[GGA-PBEsol] Hf2ZrIn3 (Cmmm): unit cell volume = 251.4 Å³, number of atoms in the cell = 12
[GGA-PBE] Pb3SnSeTe3 (P4/mmm): cell volume = 267.5 Å³, number of formula units Z = 1
[r²SCAN] Al16La3Nb8Th (I4/mmm): conventional cell volume (Z = 2) = 1084 Å³, volume per atom = 19.36 Å³
[rev-vdW-DF2] Ba2CoGa (R3m): unit cell volume (hexagonal axes) = 412.3 Å³, number of atoms in the cell = 12
[BEEF-vdW] Hf5Sn3 (P63/mcm): unit cell volume = 354.2 Å³, number of formula units Z = 2
[r²SCAN+D3(BJ)] diarsenic trioxide (P21/m): cell volume V (20 atoms) = 314.2 Å³
[r²SCAN] Cu2Ru (Fm-3m): unit cell volume = 185.4 Å³, number of formula units Z = 4
[r²SCAN] NbTa (P21/m): cell volume V = 72.12 Å³, number of formula units Z = 2